Computed values

| Crystal | Symmetry | Functional | Calculated onset–gap separation (E$_{onset}$ − E$_{gap}$) [eV] | Photon energy at which the direct absorption coefficient reaches 10 μm⁻¹ [eV] | α$_{direct}$ at λ = 589 nm [per μm] | Theoretical maximum power conversion efficiency of a 0.5 μm thick solar cell from direct absorption [%] |
|---|---|---|---|---|---|---|
| As1 K3 Se4 | Pnma, no. 62 | r2SCAN+rVV10 shifted to the HSE06 gap | 0.20 | 2.63 | 0.00 | 12.8 |
| Bi2 K3 Sc1 Se6 | C2/m, no. 12 | r2SCAN+rVV10 shifted to the HSE06 gap | 0.47 | 2.79 | 0.00 | 6.7 |
| CaNi2(P2O7)2 | P1 | r2SCAN+U shifted to the HSE06 gap | 0.01 | 1.14 | 14 | 32.9 |
| Br4 Cs2 I2 Sn1 | I4/mmm, no. 139 | r2SCAN+rVV10 shifted to the HSE06 gap | 0.49 | 2.98 | 1.8 | 15.9 |
| Mn1 Sb1 Se5 Sn2 | Cmc2$_1$, no. 36 | r2SCAN+rVV10 shifted to the HSE06 gap | 0.11 | 0.76 | 37 | 4.1 |
| Fe2 I8 K1 Pb1 | P1, no. 1 | r2SCAN+U+rVV10 shifted to the HSE06 gap | 0.08 | 2.48 | 7.1 | 24.4 |
| Pa1 Pu3 Rb3 Se8 | R-3m, no. 166 | r2SCAN+rVV10 shifted to the HSE06 gap | 0.00 | 2.12 | 8.5 | 20.2 |
| CaAg5SbO6 | P-31c | r2SCAN shifted to the HSE06 gap | 0.89 | 2.75 | 0.35 | 11.4 |
| As1 Pb1 Rb1 | P6$_3$mc, no. 186 | r2SCAN shifted to the HSE06 gap+SOC | 0.08 | 1.51 | 25 | 11.2 |
| Cd1 Cr1 Cs2 S4 | Fddd, no. 70 | r2SCAN+rVV10 shifted to the HSE06 gap | 0.01 | 2.52 | 0.00 | 14.5 |
| Ag2 F8 Hg1 Tl1 | F222, no. 22 | r2SCAN shifted to the HSE06 gap | 0.04 | 1.62 | 0.88 | 26.7 |
| TlIn2Br2Cl | I4/mmm | r2SCAN+rVV10 shifted to the HSE06 gap | 0.02 | 2.82 | 4.4 | 27.8 |